Calculations on Ag3Au4In2 in C2/m, #12 with r²SCAN yield a volume of 18.2 Å3/atom.
With r2SCAN+rVV10, we obtain for hexagonal MoTe2(0001)/orthorhombic SrV2O6(100) an interface separation energy of 0.19 J/m^2, a shortest interatomic distance across the interface of 3.05 angstrom and a dipole potential step across the interface of -1.57 eV.
With GGA-PBEsol, we obtain for Ni_Co× in CoLaNi in P-6m2, #187 (24-atom supercell) (remark: doubtful: the average over energy may be far from the value at the Fermi level itself, and can even change the other way) an average DOS within approximately ±0.4 eV of the Fermi level of 1.018 states/eV per atom.
With r²SCAN, we obtain for AlS in Pnnm a V_zz at the Al nucleus of -3.47 ×10²¹ V/m², an electric field gradient asymmetry η at the aluminum nucleus of 0.11, a magnitude of the Al quadrupole coupling constant of 12.3 MHz, a max. NQR freq. (Al) of 3.68 MHz, a V_zz at the S nucleus of -8.32 ×10²¹ V/m² and an electric field gradient asymmetry η at the sulfur nucleus of 0.20.
With r²SCAN, we obtain for V_Tb× in MgNiTb in Cmcm, #63 (Tb-rich) (remark: ends as Ni on Tb's site beside a vacancy of Ni) an unrelaxed formation energy E_f of 3.67 eV and a change in total magnetic moment excluding 4f moments of 0.0 μB.
Calculations on the C22H24CuN4O4 (11-1) surface in P-1, #2 (top layer O (out of CONH), then half a layer of C2O2H4, 2 C, CH3, CNH (out of CONH) and CH) with r2SCAN+rVV10 yield a surface energy per unit area of 0.35 J/m^2.
Calculations on Ag4Mg5 in P63/mcm, #193 with r²SCAN yield a silver 4d occupation number per atom of 9.9 and a centroid of the occupied Ag 4d PDOS (E_F = 0) of -5.38 eV.
Calculations on MgN2Ti in I-42d, #122 with GGA-PBEsol yield a crystallographic density D_x of 3.356 g/cm³, a mean distance to the closest neighbouring atom of 1.963 angstrom, a lattice constant a of 4.695 angstrom, a c-axis length of 8.998 angstrom and an average distance from the Mg site to its 4 nearest neighbors of 2.102 angstrom.
Calculations on Cu(111) on Sb2O3(100) (valentinite structure) with r2SCAN+rVV10 yield an interface spacing of 2.32 angstrom.
Calculations on glassy Si0.818N0.182:H (34 at.% H, mass density 2.168 g cm⁻³) with r2SCAN+rVV10 (remark: a learned potential made the glass; this method failed its lab check; its conductivities tend to be low) yield a 100 K thermal conductivity by the Allen-Feldman (AF) method of 0.344 W/m·K, a 150 K thermal conductivity by the Allen-Feldman (AF) method of 0.450 W/m·K, a 200 K thermal conductivity by the Allen-Feldman (AF) method of 0.516 W/m·K, a 250 K thermal conductivity by the Allen-Feldman (AF) method of 0.560 W/m·K, a 400 K thermal conductivity by the Allen-Feldman (AF) method of 0.627 W/m·K and a 500 K thermal conductivity by the Allen-Feldman (AF) method of 0.647 W/m·K.
With HISS+SOC, we obtain for Cu2SiTe2S in Cm an average DOS within approximately ±0.4 eV of the Fermi level of 0.131 states/eV per atom.
Calculations on amorphous Ti88Pb12 oxide with r2SCAN+rVV10 (remark: a learned potential made the glass) yield a mass density ρ_m of 4.63 g/cm³.
With strained cells' stresses (r2SCAN), we obtain for half-Heusler ScNiSb in F-43m a P-wave modulus M as provided to AMSET of 212 GPa.
With DSH, we obtain for HgSeTe4Zn4 in Cm, #8 (+1.5% (001) biaxial strain) a calculated min. direct gap of 1.627 eV.
With r²SCAN, we obtain for GaSiSr2 in P21/m, #11 a minimum Ga–Si interatomic distance of 2.57 angstrom and a minimum Sr–Si interatomic distance of 3.29 angstrom.
Calculations on C4MoSiTi2 in C2/m, #12 with r²SCAN yield a B_0 of 277 GPa.
Calculations on the BSn3Zr5 (11-20) surface in P63/mcm, #193 (top layer Zr, then 2 Sn) with r²SCAN yield a work function Φ of 4.30 eV.
Calculations on La2TeZn in Cmcm, #63 with r2SCAN+rVV10 yield a magnetic moment of 0.00 μB/atom.
With r²SCAN, we obtain for GaHf9In2 in P4/mmm, #123 a Bader partial charge averaged over Hf sites of 0.44 e, a Bader partial charge averaged over In sites of -1.29 e and a Bader partial charge averaged over Ga sites of -1.36 e.
With r²SCAN, we obtain for Fr2TlGdF6 in Fm-3m a saturation magnetisation μ_0M_s of 0.35 T.
With r²SCAN, we obtain for the Ba4Ir3O12Ta (10-14) surface in R-3m, #166 (top layer half a layer of Ba2O2, then Ir, from the bulk band edges) a conduction band minimum below the vacuum level of 2.66 eV.
With r2SCAN + spin-orbit coupling, we obtain for ordered Sb2Se0.75S2.25 in P-1, #2 (remark: The undoped crystal's own electrons and holes change the coefficient by 10 μV/K or more up to 10¹⁸ per cm³ at 900 K, and the second set's often at heavier doping and lower temperature too. Those values hang on the gap, and on giving electrons and holes the same relaxation time. r2SCAN usually makes a gap too narrow. In the DFT code and without spin-orbit coupling, HSE06 gives these bands a gap of 1.68 eV) an intrinsic electrical conductivity divided by the relaxation time at 600 K of 4.4e-05 ×10¹⁸ per Ω m s and an intrinsic electrical conductivity divided by the relaxation time at 900 K of 0.0047 ×10¹⁸ per Ω m s.
With r2SCAN+rVV10, we obtain for ScSnTe in P4/nmm, #129 a d_NN(Sn–Sn) of 2.88 angstrom and a minimum Sc–Te interatomic distance of 3.01 angstrom.
With r2SCAN+U, we obtain for tetragonal spinel Cu2GeO4 a crystallographic density D_x of 6.10 g/cm³ and a formation energy with respect to competing phases of 56 meV per atom.